r2SCAN+rVV10 with HSE06 band edges run on BiIn2GaS6 (space group P21/m), S vacancy, site 2e at 0.01 0.25 0.78 (remark: further charges may be stable) finished: ZPL (e⁻ capture at q = +1) = 1.47 eV, relaxation energy E_rel (electron capture, initial charge +1) = 0.63 eV, mean phonon energy of the q → q − 1 electron-capture transition with q = +1 = 14 meV, Huang–Rhys factor (lower bound) for electron capture in the +1 charge state = 44.4, classical CC-diagram barrier to nonradiative electron trapping by a defect of charge +1 = 0.28 eV, Eem (radiative e⁻ capture, initial charge +1) = 0.84 eV
r2SCAN with HSE06 band edges run on KScO2 (space group R-3m), K on Sc's site (remark: further charges may be stable) finished: ZPL (e⁻ capture at q = -1) = 3.66 eV, relaxation energy E_rel (electron capture, initial charge -1) = 1.10 eV, mean phonon energy of the q → q − 1 electron-capture transition with q = -1 = 51 meV, Huang–Rhys factor (lower bound) for electron capture in the -1 charge state = 21.7, classical CC-diagram barrier to nonradiative electron trapping by a defect of charge -1 = 1.48 eV, Eem (radiative e⁻ capture, initial charge -1) = 2.56 eV
r2SCAN with HSE06 band edges run on Ba2Si5N8 (space group Pmn2_1), missing N atom (VN), 2a site at (0, 0.8, 0.84) finished: zero-phonon line for hole capture in charge state 0 = 3.09 eV, structural relaxation energy after a defect of charge 0 captures a hole = 0.85 eV, mean energy of the phonons coupled to hole capture by a centre of charge 0 = 70 meV, lower bound on the electron–phonon coupling strength (Huang–Rhys S) for hole capture at defect charge 0 = 12.1, classical hole capture barrier (q = 0) = 1.48 eV, PL band maximum ħω_max for radiative capture of a VBM hole in charge state 0 = 2.24 eV
r2SCAN with HSE06 band edges run on double perovskite Ba2MgWO6 (space group Fm-3m), Nb on W's site finished: ZPL (e⁻ capture at q = 0) = 3.35 eV, relaxation energy E_rel (electron capture, initial charge 0) = 0.97 eV, mean phonon energy of the q → q − 1 electron-capture transition with q = 0 = 52 meV, Huang–Rhys factor (lower bound) for electron capture in the 0 charge state = 18.7, classical CC-diagram barrier to nonradiative electron trapping by a defect of charge 0 = 1.47 eV, Eem (radiative e⁻ capture, initial charge 0) = 2.39 eV
r2SCAN+rVV10 with HSE06 band edges run on Zn3Te2Se (space group Cc), antisite Te on the Zn sublattice (TeZn), 4a site at (0.03, 0.42, 0.02) finished: zero-phonon line for hole capture in charge state -1 = 1.32 eV, structural relaxation energy after a defect of charge -1 captures a hole = 0.46 eV, mean energy of the phonons coupled to hole capture by a centre of charge -1 = 12 meV, classical hole capture barrier (q = -1) = 0.41 eV, PL band maximum ħω_max for radiative capture of a VBM hole in charge state -1 = 0.87 eV, PL band width W(300 K) for hole capture by the -1 state = 0.37 eV
r2SCAN with HSE06 band edges run on CuMg2GaSe4 (space group I-42m), Li on Mg's site (remark: further charges may be stable) finished: ZPL (e⁻ capture at q = 0) = 1.72 eV
HSE06 run on α-quartz silica (space group P3_221), As-on-O substitution (AsO) (remark: further charges may be stable) finished: zero-phonon line for hole capture in charge state -1 = 5.13 eV, structural relaxation energy after a defect of charge -1 captures a hole = 1.04 eV, mean energy of the phonons coupled to hole capture by a centre of charge -1 = 86 meV, lower bound on the electron–phonon coupling strength (Huang–Rhys S) for hole capture at defect charge -1 = 12.0, classical hole capture barrier (q = -1) = 4.02 eV, PL band maximum ħω_max for radiative capture of a VBM hole in charge state -1 = 4.09 eV
DD-RSH-CAM run on wolframite-type gallium tantalate, antisite Ta on the Ga sublattice (TaGa) finished: zero-phonon line for hole capture in charge state +1 = 5.00 eV, structural relaxation energy after a defect of charge +1 captures a hole = 0.97 eV, mean energy of the phonons coupled to hole capture by a centre of charge +1 = 88 meV, lower bound on the electron–phonon coupling strength (Huang–Rhys S) for hole capture at defect charge +1 = 11.0, classical hole capture barrier (q = +1) = 4.19 eV, PL band maximum ħω_max for radiative capture of a VBM hole in charge state +1 = 4.03 eV
HSE06 run on H-type lanthanum disilicate, missing O atom (VO), 2i position, fractional coordinates 0.06, 0.98, 0.15 (remark: further charges may be stable) finished: ZPL (e⁻ capture at q = +1) = 3.47 eV, relaxation energy E_rel (electron capture, initial charge +1) = 1.42 eV, mean phonon energy of the q → q − 1 electron-capture transition with q = +1 = 70 meV, Huang–Rhys factor (lower bound) for electron capture in the +1 charge state = 20.4, classical CC-diagram barrier to nonradiative electron trapping by a defect of charge +1 = 0.74 eV, Eem (radiative e⁻ capture, initial charge +1) = 2.05 eV
r2SCAN+rVV10 with HSE06 band edges run on ordered Mg0.5Cd0.25Zn0.25Se (space group I-42m), missing Se atom (VSe) finished: ZPL (e⁻ capture at q = +1) = 1.59 eV, relaxation energy E_rel (electron capture, initial charge +1) = 1.00 eV, mean phonon energy of the q → q − 1 electron-capture transition with q = +1 = 15 meV, Huang–Rhys factor (lower bound) for electron capture in the +1 charge state = 65.4, classical CC-diagram barrier to nonradiative electron trapping by a defect of charge +1 = 0.09 eV, Eem (radiative e⁻ capture, initial charge +1) = 0.59 eV
HSE06 run on AlSb (space group F-43m), Al vacancy (remark: further charges may be stable) finished: ZPL (e⁻ capture at q = -1) = 0.93 eV, relaxation energy E_rel (electron capture, initial charge -1) = 0.20 eV, mean phonon energy of the q → q − 1 electron-capture transition with q = -1 = 27 meV, Huang–Rhys factor (lower bound) for electron capture in the -1 charge state = 7.5, classical CC-diagram barrier to nonradiative electron trapping by a defect of charge -1 = 0.65 eV, Eem (radiative e⁻ capture, initial charge -1) = 0.72 eV
r2SCAN+rVV10 with HSE06 band edges run on Cu2MoS4 (space group P-42m), interstitial Cu finished: ZPL (e⁻ capture at q = +1) = 1.19 eV, relaxation energy E_rel (electron capture, initial charge +1) = 0.82 eV
r2SCAN with HSE06 band edges run on magnesium diselenite (MgSe2O5) (space group Pbcn), F-on-O substitution (FO), Wyckoff position 8d at (0.19, 0.21, 0.16) finished: ZPL (e⁻ capture at q = +1) = 2.25 eV, classical CC-diagram barrier to nonradiative electron trapping by a defect of charge +1 = 0.11 eV
r2SCAN+rVV10 with HSE06 band edges run on olivine-type Ca2SiSe4, missing Si atom (VSi) (remark: further charges may be stable) finished: ZPL (e⁻ capture at q = +1) = 2.27 eV, relaxation energy E_rel (electron capture, initial charge +1) = 0.73 eV, Eem (radiative e⁻ capture, initial charge +1) = 1.54 eV, emission bandwidth at 300 K for electron capture by a center of charge +1 = 0.47 eV
r2SCAN+rVV10 with HSE06 band edges run on α-germanium selenide (space group Pnma), missing Se atom (VSe) finished: ZPL (e⁻ capture at q = +2) = 0.85 eV, relaxation energy E_rel (electron capture, initial charge +2) = 0.38 eV, mean phonon energy of the q → q − 1 electron-capture transition with q = +2 = 9 meV, Huang–Rhys factor (lower bound) for electron capture in the +2 charge state = 42.2, classical CC-diagram barrier to nonradiative electron trapping by a defect of charge +2 = 0.15 eV, Eem (radiative e⁻ capture, initial charge +2) = 0.48 eV
r2SCAN with HSE06 band edges run on Ca2HfO4 (space group Pbam), N on O's site, site 4g at 0.23 0.04 0 finished: ZPL (e⁻ capture at q = 0) = 3.46 eV, relaxation energy E_rel (electron capture, initial charge 0) = 1.33 eV, mean phonon energy of the q → q − 1 electron-capture transition with q = 0 = 50 meV, Huang–Rhys factor (lower bound) for electron capture in the 0 charge state = 26.6, Eem (radiative e⁻ capture, initial charge 0) = 2.13 eV
r2SCAN+rVV10 with HSE06 band edges run on AlICl6 (space group P21), Cl vacancy, site 2a at 0.2 0.04 0.32 finished: ZPL (e⁻ capture at q = 0) = 2.17 eV, relaxation energy E_rel (electron capture, initial charge 0) = 1.44 eV, Eem (radiative e⁻ capture, initial charge 0) = 0.73 eV, emission bandwidth at 300 K for electron capture by a center of charge 0 = 0.65 eV
r2SCAN with HSE06 band edges run on Rb2NaAl6F21 (space group C2), H interstitial defect (H_i) (remark: By its imaginary polar vibration the perfect crystal would distort at 0 K, and these numbers are for the undistorted form) finished: zero-phonon line for hole capture in charge state 0 = 6.84 eV, structural relaxation energy after a defect of charge 0 captures a hole = 6.02 eV
r2SCAN with HSE06 band edges run on BaSr2MgSi2O8 (space group P-3m1), N on O's site, site 6i at 0.18 0.82 0.68 finished: ZPL (e⁻ capture at q = 0) = 4.16 eV, relaxation energy E_rel (electron capture, initial charge 0) = 1.32 eV, mean phonon energy of the q → q − 1 electron-capture transition with q = 0 = 71 meV, Huang–Rhys factor (lower bound) for electron capture in the 0 charge state = 18.6, Eem (radiative e⁻ capture, initial charge 0) = 2.84 eV
r2SCAN with HSE06 band edges run on CsNaTiO3 (space group Cmcm), Nb-on-Ti substitution (NbTi) (remark: further charges may be stable) finished: zero-phonon line for hole capture in charge state 0 = 4.00 eV, structural relaxation energy after a defect of charge 0 captures a hole = 0.95 eV, mean energy of the phonons coupled to hole capture by a centre of charge 0 = 74 meV, lower bound on the electron–phonon coupling strength (Huang–Rhys S) for hole capture at defect charge 0 = 12.7, classical hole capture barrier (q = 0) = 2.45 eV, PL band maximum ħω_max for radiative capture of a VBM hole in charge state 0 = 3.05 eV
r2SCAN with HSE06 band edges run on RbTmP4O12 (space group P2_1/c), O interstitial (O_i) finished: ZPL (e⁻ capture at q = -1) = 3.91 eV, relaxation energy E_rel (electron capture, initial charge -1) = 1.90 eV, mean phonon energy of the q → q − 1 electron-capture transition with q = -1 = 74 meV, Huang–Rhys factor (lower bound) for electron capture in the -1 charge state = 25.7, classical CC-diagram barrier to nonradiative electron trapping by a defect of charge -1 = 0.53 eV, Eem (radiative e⁻ capture, initial charge -1) = 2.01 eV
r2SCAN with HSE06 band edges run on LiSr2(CN2)Br3 (space group Fd-3m), Br interstitial (Br_i) finished: ZPL (e⁻ capture at q = 0) = 4.00 eV, relaxation energy E_rel (electron capture, initial charge 0) = 1.29 eV, Eem (radiative e⁻ capture, initial charge 0) = 2.71 eV, emission bandwidth at 300 K for electron capture by a center of charge 0 = 0.63 eV
r2SCAN with HSE06 band edges run on Ga3O3(PO4) (space group R3m), N-on-O substitution (NO), 3a site at (0, 0, 0.82) finished: ZPL (e⁻ capture at q = 0) = 3.47 eV, relaxation energy E_rel (electron capture, initial charge 0) = 1.26 eV, mean phonon energy of the q → q − 1 electron-capture transition with q = 0 = 74 meV, Huang–Rhys factor (lower bound) for electron capture in the 0 charge state = 16.9, classical CC-diagram barrier to nonradiative electron trapping by a defect of charge 0 = 0.97 eV, Eem (radiative e⁻ capture, initial charge 0) = 2.21 eV
r2SCAN with HSE06 band edges run on sapphire (alumina), N interstitial defect (N_i) (remark: further charges may be stable) finished: ZPL (e⁻ capture at q = 0) = 4.14 eV, relaxation energy E_rel (electron capture, initial charge 0) = 1.85 eV, mean phonon energy of the q → q − 1 electron-capture transition with q = 0 = 85 meV, Huang–Rhys factor (lower bound) for electron capture in the 0 charge state = 21.7, classical CC-diagram barrier to nonradiative electron trapping by a defect of charge 0 = 0.71 eV, Eem (radiative e⁻ capture, initial charge 0) = 2.29 eV
r2SCAN with HSE06 band edges run on LaTa3O9 (space group C2/m), Ta on La's site (remark: further charges may be stable) finished: zero-phonon line for hole capture in charge state +1 = 2.91 eV, structural relaxation energy after a defect of charge +1 captures a hole = 0.82 eV, mean energy of the phonons coupled to hole capture by a centre of charge +1 = 69 meV, lower bound on the electron–phonon coupling strength (Huang–Rhys S) for hole capture at defect charge +1 = 12.0, classical hole capture barrier (q = +1) = 1.32 eV, PL band maximum ħω_max for radiative capture of a VBM hole in charge state +1 = 2.09 eV
HSE06 run on cadmium telluride (CdTe), Te interstitial (Te_i) finished: ZPL (e⁻ capture at q = +1) = 1.20 eV, relaxation energy E_rel (electron capture, initial charge +1) = 0.21 eV, mean phonon energy of the q → q − 1 electron-capture transition with q = +1 = 17 meV, Huang–Rhys factor (lower bound) for electron capture in the +1 charge state = 12.7, classical CC-diagram barrier to nonradiative electron trapping by a defect of charge +1 = 1.14 eV, Eem (radiative e⁻ capture, initial charge +1) = 0.99 eV
r2SCAN+rVV10 with HSE06 band edges run on ilmenite TiSnO3, Sb-on-Sn substitution (SbSn) (remark: further charges may be stable) finished: zero-phonon line for hole capture in charge state 0 = 1.36 eV, structural relaxation energy after a defect of charge 0 captures a hole = 0.67 eV, mean energy of the phonons coupled to hole capture by a centre of charge 0 = 68 meV, lower bound on the electron–phonon coupling strength (Huang–Rhys S) for hole capture at defect charge 0 = 10.0, classical hole capture barrier (q = 0) = 0.17 eV, PL band maximum ħω_max for radiative capture of a VBM hole in charge state 0 = 0.69 eV
r2SCAN+rVV10 with HSE06 band edges run on orthorhombic AgIn2SbTe2 (space group Cmc21, No. 36), substitutional dysprosium on the silver site (remark: further charges may be stable) finished: zero-phonon line for hole capture in charge state 0 = 0.28 eV, structural relaxation energy after a defect of charge 0 captures a hole = 0.18 eV, mean energy of the phonons coupled to hole capture by a centre of charge 0 = 9 meV, lower bound on the electron–phonon coupling strength (Huang–Rhys S) for hole capture at defect charge 0 = 19.3, classical hole capture barrier (q = 0) = 0.01 eV
r2SCAN with HSE06 band edges run on zinc hexafluorostannate (ZnSnF6) (space group R-3), O-on-F substitution (OF) finished: zero-phonon line for hole capture in charge state -1 = 4.00 eV, structural relaxation energy after a defect of charge -1 captures a hole = 1.52 eV, mean energy of the phonons coupled to hole capture by a centre of charge -1 = 50 meV, lower bound on the electron–phonon coupling strength (Huang–Rhys S) for hole capture at defect charge -1 = 30.2, PL band maximum ħω_max for radiative capture of a VBM hole in charge state -1 = 2.48 eV
r2SCAN with HSE06 band edges run on AgNb3O8 (space group Ibam), C-on-O substitution (CO), 8j, frac. coords. 0.01 0.17 0 (remark: further charges may be stable) finished: zero-phonon line for hole capture in charge state -2 = 1.82 eV, structural relaxation energy after a defect of charge -2 captures a hole = 0.51 eV, mean energy of the phonons coupled to hole capture by a centre of charge -2 = 60 meV, lower bound on the electron–phonon coupling strength (Huang–Rhys S) for hole capture at defect charge -2 = 8.4, classical hole capture barrier (q = -2) = 0.84 eV, PL band maximum ħω_max for radiative capture of a VBM hole in charge state -2 = 1.31 eV
r2SCAN+rVV10 with HSE06 band edges run on SrIn2Se4 (space group Fddd), antisite Sr on the In sublattice (SrIn), Wyckoff site 32h, x = 0.09, y = 0.0, z = 0.95 (remark: further charges may be stable) finished: ZPL (e⁻ capture at q = 0) = 1.73 eV, relaxation energy E_rel (electron capture, initial charge 0) = 0.57 eV, mean phonon energy of the q → q − 1 electron-capture transition with q = 0 = 19 meV, Huang–Rhys factor (lower bound) for electron capture in the 0 charge state = 29.8, classical CC-diagram barrier to nonradiative electron trapping by a defect of charge 0 = 0.59 eV, Eem (radiative e⁻ capture, initial charge 0) = 1.16 eV
r2SCAN+rVV10 with HSE06 band edges run on RbCdCl3 (space group Pnma), interstitial Cd (remark: further charges may be stable) finished: zero-phonon line for hole capture in charge state 0 = 3.04 eV, structural relaxation energy after a defect of charge 0 captures a hole = 1.09 eV, mean energy of the phonons coupled to hole capture by a centre of charge 0 = 23 meV, lower bound on the electron–phonon coupling strength (Huang–Rhys S) for hole capture at defect charge 0 = 46.9, classical hole capture barrier (q = 0) = 0.87 eV, PL band maximum ħω_max for radiative capture of a VBM hole in charge state 0 = 1.95 eV